Simulation summary

Crystal, Symmetry, Case, experimental value, Functional, Remark, Calculated band gap [eV]
C13H13Br3O3, P-1, -, -, HSE, -, 4.39
Ti6InGa, No. 187, -, -, HSE, -, 0.00
CdO, No. 156, -, CdO (phase not stated): band gap 0.84 eV (low-temperature data where available), HSE, -, 1.05
NaBeF3, No. 15, -, -, r²SCAN, -, 8.11
Ti3AlO, No. 63, "(110) surface plane, 5.8 Å thick layer", -, HSEsol, -, 0.00
W2MoTe6, P-6m2, -, -, r2SCAN+rVV10, -, 0.97
Li2YScSeS3, Pm, -, -, GGA-PBEsol, -, 1.40
C13P2, No. 166, -, -, HSE, -, 2.60
La2Ni4SnGe3, No. 115, -, -, r²SCAN, -, 0.00
Ti3Pt3Ge2Si, No. 44, "(100) surface plane, 8.3 Å thick layer", -, TM, doubtful: the gap is so narrow that the bands may be crossed or inverted, 0.14
YBiTe3, No. 160, -, -, HSE, -, 1.31
TaMoGe2Si2, Amm2, -, -, DFT-LDA, -, 0.00